Simulation summary

We ran r²SCAN on the (010) surface of wolframite-type InO4V (P2/c) (terminated by 2 O over V, from the bulk band edges) and found that its surface EA is 5.53 eV.
When the (001) surface of BaIn2La2O7 (P4_2/mnm) (terminated by O over 2 In, from the bulk band edges) is calculated with r²SCAN, the surface EA is 1.99 eV.
When the (010) surface of Ba5Bi2O10 (Cc) (terminated by Ba2O2 over O, from the bulk band edges) is calculated with r²SCAN, the surface EA is 2.36 eV.
We ran r2SCAN+rVV10 on the (210) surface of In3GaSb4 (P-43m) (ending in Sb over InGa, from the bulk band edges) and found that its surface EA is 4.45 eV.